Calculated properties

| crystal | symmetry | system | functional | direction-averaged κ_L for 20 nm grains at room temperature from the phonon BTE with an MLIP [W m-1 K-1] |
|---|---|---|---|---|
| AlMoO3 | R3c, rhombohedral | temperature: 300, grain: 20 | Boltzmann equation in PET-OMat, on a structure that the potential relaxed and DFT didn't | 4.39 |